At the r²SCAN+rVV10 level, Cs₄Sb₂S₅ (Cm) shows an enthalpy of formation of -1.06 eV per atom.
According to r2SCAN meta-GGA, La3PtIn (P21/m) has an enthalpy of formation of -0.73 eV per atom.
At the r2SCAN meta-GGA level, CsRbLaRuO6 (F-43m) shows an enthalpy of formation of -1.90 eV per atom.
At the PET-OMat-S (machine-learned potential) level, Cr₆In₆P₂N (C2/m) shows an enthalpy of formation of -0.04 eV per atom.
According to DFT-LDA, Bi2I4O13 (P212121) has an enthalpy of formation of -0.89 eV per atom.
At the r²SCAN+rVV10 level, CsCoUS₃ (Cmcm) shows an enthalpy of formation of -1.46 eV per atom.
At the r2SCAN meta-GGA level, Sc2TiIn (Ama2) shows an enthalpy of formation of -0.30 eV per atom.
At the SOGGA level, Fe₂Pt₃Ni₇ (C2/m) (remark: doubtful: it includes the strain energy of another functional's geometry) shows an enthalpy of formation of -0.11 eV per atom.